First-principles data

At the r²SCAN+U level, CaV₅O₇ (P2₁/m, #11) shows an elastic modulus c46 of 0.2 GPa.